With r2SCAN, we obtain for hexagonal GaTe (P63/mmc) a formation energy from the elements of -0.4 eV per atom. As measured, GaTe (C2/m) has a formation enthalpy of -78 kJ/mol (298 K, calorimetry).

Calculations on PbRuTaLi (F-43m, no. 216) with PBEsol yield a formation energy from the elements of -0.1 eV per atom.

Calculations on Au2BaP4 (Fddd, no. 70) with r2SCAN yield a formation energy from the elements of -0.6 eV per atom.

With r2SCAN+U, we obtain for CrFeYO5 (P21/c, no. 14) a formation energy from the elements of -2.6 eV per atom.

With r2SCAN+rVV10, we obtain for VAl2Te4 (R-3m, no. 166) a formation energy from the elements of -0.6 eV per atom.

With HSE06, we obtain for ScTa2 (Fd-3m) a formation energy from the elements of 0.3 eV per atom.

Calculations on AlCr3 (P4/mmm, no. 123) with r2SCAN yield a formation energy from the elements of -0.1 eV per atom.

Calculations on Pb3ZnMg2Se3Te3 (P31m, no. 157) with PBEsol yield a formation energy from the elements of -0.6 eV per atom.

With r2SCAN, we obtain for Pd2NbTi3 (P4/mmm, no. 123) a formation energy from the elements of -0.4 eV per atom.

With rev-vdW-DF2, we obtain for Cu4RuY5 (P4/mmm, no. 123) (remark: doubtful: it includes the strain energy of another functional's geometry) a formation energy from the elements of -0.3 eV per atom.

With r2SCAN, we obtain for Ti4AgS8 (F-43m, no. 216) a formation energy from the elements of -1.4 eV per atom.

Calculations on Zr2CuC (Cmcm) with r2SCAN yield a formation energy from the elements of -0.6 eV per atom.